At the r²SCAN level, InZnNiTi (space group No. 216) shows a shear modulus of 41.7 GPa, a Young's modulus of 113 GPa, a Poisson ratio of 0.36, a density of 7.93 g/cm³, a hydrostatic bulk modulus of 134 GPa and a universal anisotropy index of 2.5.
At the r2SCAN+rVV10 level, Ni14Y21CsSi14Cl14 (space group No. 147) shows a shear modulus of 14 GPa and a Young's modulus of 34 GPa.